AgCd2InSe4 (I-42m, #121); r2SCAN+rVV10; average self-force constant of Ag 50 N/m; average self-force constant of Cd 88 N/m; average self-force constant of In 141 N/m; average self-force constant of Se 120 N/m
In2Mg2Se5 (P-3m1, #164); derived from AMSET without the carriers' screening of phonons (r2SCAN's bands fitted to HSE06's, with spin-orbit coupling), and from the phonons' Boltzmann equation (r2SCAN+rVV10); figure of merit zT at 600 K and optimal electron doping, with κl scaled from its 300 K value 0.090
CoErSi2 (Cmcm, #63); r2SCAN; ratio of absorption cross-section to particle volume for a small sphere suspended in water at wavelengths of 400 to 700 nm 17 μm²/μm³; ratio of absorption cross-section to particle volume for a small sphere suspended in water at wavelengths of 700 to 1350 nm 7.8 μm²/μm³
BaNO2Ta (P4/mmm, #123), conduction-band electrons; HSE06 + spin-orbit coupling; Seebeck coefficient at 900 K and a carrier concentration of 1e+18 cm⁻³ -633 uV/K; Seebeck coefficient at 900 K and a carrier concentration of 1e+19 cm⁻³ -436 uV/K; Seebeck coefficient at 900 K and a carrier concentration of 1e+20 cm⁻³ -251 uV/K; Seebeck coefficient at 900 K and a carrier concentration of 1e+21 cm⁻³ -108 uV/K
Al8Mn4Yb (I4/mmm, #139); r2SCAN; ρλ along the worst axis 27.0 ×10⁻¹⁶ Ω m²
alpha-MgO4S, p-type conduction; HSE06 + spin-orbit coupling; Seebeck coefficient at 900 K and a carrier concentration of 1e+18 cm⁻³ 818 uV/K; Seebeck coefficient at 900 K and a carrier concentration of 1e+19 cm⁻³ 619 uV/K; Seebeck coefficient at 900 K and a carrier concentration of 1e+20 cm⁻³ 422 uV/K; Seebeck coefficient at 900 K and a carrier concentration of 1e+21 cm⁻³ 227 uV/K
YbPd3 (Pm-3m); r2SCAN; volumetric mass density 12.08 g/cm^3; ΔE vs. competing phases -91 meV/atom; cohesive energy 4.31 eV/atom; total density of states (TDOS) at EF 1.78 per eV per atom
Hf3IrN (Cmcm); r2SCAN; principal EFG component Vzz at the N site -0.52 ×10²¹ V/m²; N quadrupolar asymmetry parameter ηQ 0.57; modulus of the nitrogen nuclear quadrupole coupling e²Qq/h 0.256 MHz; highest ν_NQR(N) 0.229 MHz
ScPtBe (Cmcm), (130) surface; r2SCAN; specific surface energy 1.52 J m⁻²
CePdSn (Pnma, #62); r2SCAN; electron occupation of the 5d subshell per cerium atom 2.1; occupied Ce 5d band center relative to the Fermi level -2.18 eV; electron occupation of the 4f subshell per cerium atom 1.2; occupied Ce 4f band center relative to the Fermi level -0.33 eV; electron occupation of the 4d subshell per palladium atom 9.2; occupied Pd 4d band center relative to the Fermi level -3.14 eV
C9H14BrN (P2_1, #4); r2SCAN+rVV10; energy above the ground-state hull 99 meV/atom; cohesive energy 4.51 eV/atom; volumetric mass density 1.51 g/cm^3
Ca2Ga6La (P-31m, #162); PBEsol; density of states within about 0.4 eV of the Fermi energy 0.501 states/eV per atom